Task: estimate the r²SCAN with spin–orbit coupling result for electrons in the conduction band of In₄CdP₄Se (R3m, #160).
Answer: S (900 K, doping 1e+18 cm⁻³) -331 μV/K and S (900 K, doping 1e+19 cm⁻³) -157 μV/K

Q: What does r²SCAN with spin–orbit coupling give for holes in YSiF7 (P21) (remark: The holes are so heavy that they may hop rather than move in bands, which the calculation assumes)?
A: The S (900 K, doping 1e+18 cm⁻³) is 983 μV/K, the S (900 K, doping 1e+19 cm⁻³) is 785 μV/K, the S (900 K, doping 1e+20 cm⁻³) is 587 μV/K and the S (900 K, doping 1e+21 cm⁻³) is 389 μV/K.

Task: estimate the HSE06 with spin–orbit coupling result for electrons in RbNaMgP2O7 (Cmc21).
Answer: S (900 K, doping 1e+18 cm⁻³) -561 μV/K, S (900 K, doping 1e+19 cm⁻³) -364 μV/K and S (900 K, doping 1e+20 cm⁻³) -178 μV/K

Q: What does r²SCAN with spin–orbit coupling give for free holes in BaH₂TeO₂F₄ (Pmn2₁, #31) (remark: The holes are so heavy that they may hop rather than move in bands, which the calculation assumes)?
A: The S (900 K, doping 1e+18 cm⁻³) is 865 μV/K, the S (900 K, doping 1e+19 cm⁻³) is 666 μV/K, the S (900 K, doping 1e+20 cm⁻³) is 468 μV/K and the S (900 K, doping 1e+21 cm⁻³) is 266 μV/K.